{"compound": "MgCl2", "space_group": "P-3m1", "method": "DFT (PBE)", "unit-cell volume [Å³]": 79.56, "number of atoms in the cell": 3}
{"compound": "La2YAg", "space_group": "I4/mmm", "method": "PET-OMat-S (machine-learned potential)", "unit cell volume (16 atoms) [Å³]": 495.4}
{"compound": "IrRh4", "space_group": "I4/m", "method": "r²SCAN+D3(BJ)-ATM", "volume of the conventional unit cell (10 atoms) [Å³]": 137.3}
{"compound": "TiTaPd6", "space_group": "P6_3/mmc", "method": "r2SCAN meta-GGA", "unit cell volume [Å³]": 240.3, "number of formula units Z": 2, "volume per atom [Å³]": 15.02}
{"compound": "1T-HfS2", "space_group": "P-3m1", "method": "r²SCAN+D3(BJ)-ATM", "unit cell volume (3 atoms) [Å³]": 67.67}
{"compound": "Y2Ir2Li", "space_group": "Immm", "method": "HSE06 hybrid DFT", "cell volume (10 atoms) [Å³]": 197.1}
{"compound": "hexagonal MoP", "method": "PET-OMAD-S (machine-learned potential)", "unit cell volume [Å³]": 28.14, "number of atoms in the cell": 2}
{"compound": "Sn4As7N", "space_group": "R3", "method": "PET-OMat-S (machine-learned potential)", "volume of the unit cell (hexagonal axes) [Å³]": 854.4, "number of atoms in the cell": 36, "volume per atom [Å³]": 23.73}
{"compound": "SrCaTe2", "space_group": "R-3m", "method": "DFT (PBE)", "unit cell volume (hexagonal axes, 12 atoms) [Å³]": 424.1}
{"compound": "GaSiO2(BO3)", "space_group": "P2_1/c", "method": "r2SCAN meta-GGA", "unit cell volume [Å³]": 412.5, "number of atoms in the cell": 32, "volume per atom [Å³]": 12.89}
{"compound": "Zr2Al", "space_group": "P-62m", "method": "HSE06 hybrid DFT", "unit cell volume (6 atoms) [Å³]": 126.8, "volume per atom [Å³]": 21.13}
{"compound": "Pd4Cu5", "space_group": "I4/mmm", "method": "MACE-MPA-0 (machine-learned potential)", "volume of the conventional unit cell [Å³]": 245.7, "number of atoms in the cell": 18}
{"compound": "ordered Ba0.5Ca0.5O", "space_group": "P4/mmm", "method": "rigid-ion Morse (force field)", "unit-cell volume [Å³]": 69.88, "number of atoms in the cell": 4, "volume per atom [Å³]": 17.47}
{"compound": "Ga4BAs5", "space_group": "R3m", "method": "DFT (PBEsol)", "unit cell volume (hexagonal axes, Z = 3) [Å³]": 624.4}
{"compound": "Na3La3UTe8", "space_group": "R-3m", "method": "r²SCAN+rVV10", "volume of the conventional unit cell (hexagonal axes, Z = 3) [Å³]": 1610}
{"compound": "TlCrO2F2", "space_group": "P21/m", "method": "PBE+U", "unit cell volume [Å³]": 199.2, "number of atoms in the cell": 12}